Calculated properties

DFT (r2SCAN) predicts that rhombohedral Y2CoIr3 (R-3m) has an energy above hull (E_hull) of 0.0 meV/atom, a cohesive energy of the solid of 6.46 eV atom⁻¹, a total DOS at the Fermi energy of 0.53 per eV per atom, an unrenormalised electronic heat capacity coefficient of 7.56 mJ/(mol K²), a mass per unit volume of 13.04 g/cm³ and a heat of formation with spin-orbit effects included of -0.741 eV atom⁻¹.
DFT (r2SCAN) predicts that Heusler Ru2TaGa has an energy above hull (E_hull) of 0.0 meV/atom, a cohesive energy of the solid of 6.50 eV atom⁻¹, a total DOS at the Fermi energy of 0.016 per eV per atom, an unrenormalised electronic heat capacity coefficient of 0.16 mJ/(mol K²), a mass per unit volume of 12.93 g/cm³ and a heat of formation with spin-orbit effects included of -0.658 eV atom⁻¹.